First-principles data

Within DFT (r2SCAN), CrZr10Sb5 in #97 is found to have a logarithmic derivative of the magnetic moment with respect to volume of 1.42 and a bulk modulus of elasticity of 114 GPa.

Al2Rh2FeMnTi2 in #115 was studied in DFT (r2SCAN), where its logarithmic derivative of the magnetic moment with respect to volume equals 5.95 and its bulk modulus of elasticity equals 177 GPa.

Zr6NiCl15 in #229 was studied in DFT (r2SCAN), where its logarithmic derivative of the magnetic moment with respect to volume equals 0.25 and its bulk modulus of elasticity equals 33.2 GPa.

Within DFT (r2SCAN), Al4Fe2Sc in #139 is found to have a logarithmic derivative of the magnetic moment with respect to volume of 1.36 and a bulk modulus of elasticity of 103 GPa.

Within DFT (r2SCAN), Co9SmSi2 in #141 (remark: 4f moments left out) is found to have a logarithmic derivative of the magnetic moment with respect to volume of 1.11 and a bulk modulus of elasticity of 158 GPa.

Within DFT (r2SCAN), bct triiron boride is found to have a logarithmic derivative of the magnetic moment with respect to volume of 0.80 and a bulk modulus of elasticity of 203 GPa.

Within DFT (r2SCAN), Zr5MnFe4 in P4/mmm is found to have a logarithmic derivative of the magnetic moment with respect to volume of 1.92 and a bulk modulus of elasticity of 108 GPa.

Within DFT (r2SCAN), Fe4ZrHf in #216 is found to have a logarithmic derivative of the magnetic moment with respect to volume of 1.13 and a bulk modulus of elasticity of 143 GPa.

Within DFT (r2SCAN), Al4Ti2Zr3 in #12 is found to have a logarithmic derivative of the magnetic moment with respect to volume of 3.56 and a bulk modulus of elasticity of 105 GPa.

Al2FeMnCr2 in #99 was studied in DFT (r2SCAN), where its logarithmic derivative of the magnetic moment with respect to volume equals 1.20 and its bulk modulus of elasticity equals 96.6 GPa.

ScCo2B2C in I4/mmm was studied in DFT (r2SCAN), where its logarithmic derivative of the magnetic moment with respect to volume equals 2.72 and its bulk modulus of elasticity equals 212 GPa.

Within DFT (r2SCAN), Al3TiZr2 in #194 is found to have a logarithmic derivative of the magnetic moment with respect to volume of 3.73 and a bulk modulus of elasticity of 115 GPa.

TaPtZnO6 in #102 was studied in DFT (r2SCAN), where its logarithmic derivative of the magnetic moment with respect to volume equals 0.41 and its bulk modulus of elasticity equals 205 GPa.

Within r2SCAN+U, Co3Cr4P6O24 in #2 is found to have a logarithmic derivative of the magnetic moment with respect to volume of 0.09 and a bulk modulus of elasticity of 143 GPa.

Ni9Sc2Ba in #166 was studied in DFT (r2SCAN), where its logarithmic derivative of the magnetic moment with respect to volume equals 2.81 and its bulk modulus of elasticity equals 133 GPa.

Within DFT (r2SCAN), Ca3Sr8Ba3 in #12 is found to have a logarithmic derivative of the magnetic moment with respect to volume of -0.34 and a bulk modulus of elasticity of 11.2 GPa.

Within DFT (r2SCAN), PdAg3F8 in #166 is found to have a logarithmic derivative of the magnetic moment with respect to volume of -0.55 and a bulk modulus of elasticity of 69.4 GPa.

Within DFT (r2SCAN), Hf2Mn3Ge4 in Fmmm is found to have a logarithmic derivative of the magnetic moment with respect to volume of 1.50 and a bulk modulus of elasticity of 139 GPa.